Calculated properties

| crystal | symmetry | functional | remark | result |
|---|---|---|---|---|
| Fe7Co5Ga4 | P-43m | PBE | - | magnetic moment 20.76 μB per formula unit |
| orthorhombic TaNCl | Pmmn, #59 | r2SCAN+rVV10 | - | magnetic moment per formula unit 0.00 μB |
| orthorhombic VMnCoPt | Pmmm, #47 | LDA | - | total magnetic moment 1.11 μB/formula unit |
| rhombohedral Co$_{2}$Al$_{3}$ | R$\bar{3}$m, #166 | MS-B86bl | another spin order may be lower | net magnetic moment 1.61 μB per formula unit |
| tetragonal Nb$_{5}$Mn$_{4}$P$_{4}$ | I4/m, #87 | r2SCAN | - | net magnetic moment 0.00 μB per formula unit |
| Ti5Sn17Sb2O48 | C2 | r2SCANh | - | M$_{tot}$ 2.00 μB per formula unit |
| tetragonal Sc$_{5}$Pt$_{4}$Hg | P4/mmm, #123 | r2SCAN | - | total magnetic moment per formula unit 0.00 Bohr magnetons |
| rhombohedral Ti$_{4}$WC$_{5}$ | R$\bar{3}$m, #166 | r2SCAN | - | total magnetic moment 0.00 μB/formula unit |
| monoclinic Pb$_{2}$FeV$_{2}$O$_{8}$ | P2$_{1}$/m, #11 | PBE+U | - | magnetic moment per formula unit 0.00 μB |
| FeTe2 | Pa-3 | r2SCAN | - | total magnetic moment 0.00 μB per formula unit |
| orthorhombic Ag$_{3}$Ni$_{2}$F$_{7}$ | Amm2, #38 | r2SCAN+U | - | total magnetic moment per formula unit 0.00 Bohr magnetons |
| rhombohedral Fe$_{3}$V(PO$_{4}$)$_{6}$ | R3, #146 | r2SCAN+U | - | net moment per formula unit 9.00 μB |
| tetragonal AlWO$_{4}$ | I4$_{1}$md, #109 | r2SCAN | - | net moment 0.00 μB/formula unit |
| L12 Fe$_{3}$Ga | Pm$\bar{3}$m, #221 | r2SCAN+rVV10 | - | total magnetic moment per formula unit 7.25 Bohr magnetons |
| orthorhombic VFeCoPt | Pmmm, #47 | LDA | doubtful | total magnetic moment per formula unit 1.49 Bohr magnetons |
| monoclinic Ba$_{3}$Zn$_{2}$As$_{2}$O$_{2}$ | C2/m, #12 | r2SCAN | - | magnetic moment 0.00 μB per formula unit |
| Zr2SnSb3 | Pmc21 | r2SCAN+rVV10 | - | magnetic moment 0.00 μB/formula unit |
| α-ZrMo$_{2}$O$_{8}$ | - | r2SCAN+rVV10 | - | total magnetic moment per formula unit 0.00 Bohr magnetons |
| NaFe3Pt2O9 | R-3c | r2SCAN+U | the magnetic order is undecided | M$_{tot}$ 5.00 μB per formula unit |
| LiLuGe | P63mc | r2SCAN | - | total magnetic moment per formula unit 0.00 μB |
| orthorhombic Ba$_{2}$HgF$_{8}$ | Immm, #71 | r2SCAN | - | net moment per formula unit 0.00 μB |
| tetragonal VMoO$_{5}$ | P4/n, #85 | LDA | in its own antiferromagnetic order | total magnetic moment 0.00 μB/formula unit |
| orthorhombic RuAl$_{6}$ | Cmcm, #63 | PBE | - | total spin moment 0.00 μB/formula unit |
| LiCaSb | P-62m | r2SCAN | - | magnetic moment 0.00 μB/formula unit |
| B27 YCu | - | r2SCAN | - | net moment per formula unit 0.00 μB |
| trigonal Fe$_{2}$Mn | P$\bar{3}$m1, #164 | PBEsol+SOC | another spin order may be lower | total magnetic moment 4.80 μB per formula unit |
| orthorhombic RbBa$_{2}$RuO$_{5}$ | Immm, #71 | r2SCAN | - | total magnetic moment per formula unit 0.00 μB |
| tetragonal CsNaHfO$_{3}$ | I4mm, #107 | r2SCAN | - | magnetic moment 0.00 μB/formula unit |
| tetragonal KFe$_{2}$As$_{2}$ | I4/mmm, #139 | r2SCAN | - | net moment 0.00 μB/formula unit |
| cubic Bi$_{2}$FeAlO$_{6}$ | Fm$\bar{3}$m, #225 | PW91 | doubtful; another spin order may be lower | magnetic moment 1.01 μB per formula unit |
| Sc3ZrRh | C2/m | r2SCAN | - | total spin moment per formula unit 0.42 μB |
| tetragonal Tl$_{2}$MnI$_{6}$ | P4/mnc, #128 | r2SCAN+U | - | total spin moment 3.00 μB/formula unit |